DFT results

1. Zr2InN MAX phase: r²SCAN+rVV10 magnetic moment per formula unit 0.00 μB
2. rhombohedral CrBr3: vdW-DF3-opt2 total spin moment 3.0 μB per formula unit
3. BaSbS2F (space group No. 4): r²SCAN+rVV10 total spin moment per formula unit 0.00 μB
4. fct CoPt: hybrid DFT (HSE06) total magnetic moment per formula unit 2.47 μB
5. Eu2ZnGe2OS6 (space group No. 113): BLYP (remark: in its own antiferromagnetic order) net magnetic moment 0.00 μB/formula unit
6. BaZnS2 (space group Pnma): r²SCAN+rVV10 magnetic moment 0.00 μB/formula unit
7. Mn(NH3)2I2 (space group No. 12): r²SCAN+U+rVV10 net magnetic moment 0.00 μB per formula unit
8. monoclinic Cu2GeS3: r²SCANh net moment 0.00 μB/formula unit